Within DFT (r2SCAN), Nb<sub>3</sub>Ru [P4/mmm, #123] is found to have an enthalpy of formation of -0.25 eV/atom.
YGa<sub>4</sub>ScN<sub>6</sub> [P3m1, #156] (on the lattice of YGa4AlN6) was studied in DFT (r2SCAN), where its lowest optical-branch frequency at the BZ center (negative for an imaginary mode) equals -30.09 cm⁻¹, its mean clamped-ion dielectric constant equals 5.861, its orientationally averaged refractive index in the long-wavelength limit equals 2.421 and its birefringence (n<sub>e</sub> − n<sub>o</sub>) equals -0.066.
Tl2USnS4 [P2/m] was studied in r2SCAN+rVV10 shifted to the HSE06 gap, where its theoretical onset energy in excess of the band gap E<sub>g</sub> equals 0.62 eV, its photon energy hν at the 10 per micron onset of direct absorption equals 2.33 eV, its direct optical absorption coefficient α at λ = 589 nm equals 3.8 per μm and its photovoltaic efficiency limit of a 0.5 μm film from direct optical transitions equals 15.4 %.
TiCoGe [Pnma] was studied in DFT (r2SCAN), where its Weiss temperature equals 203 K.
Within AFQMC on cohesion (against r2SCAN), Rb<sub>3</sub>AsS<sub>4</sub> [I-43m, #217] is found to have an AFQMC correction to the cohesive energy of 0.09 eV/atom.
C14H4S12 [P-1] (-2% biaxial strain in the (001) plane) was studied in HSE06+D3(BJ), where its theoretical energy gap equals 1.97 eV.
Ca<sub>4</sub>AuGa [P4/mmm, #123] was studied in DFT (r2SCAN), where its out-of-plane (c-axis) ρλ product equals 19.25 10⁻¹⁶ Ω m².
Within hybrid DFT (HSE06), U3Si [I4/mcm] (+0.8% biaxial strain in the (100) plane) is found to have an energy relative to the unstrained structure of 2.596 meV per atom and a mean in-plane stress σ<sub>∥</sub> (positive = tensile) of 2.736 GPa.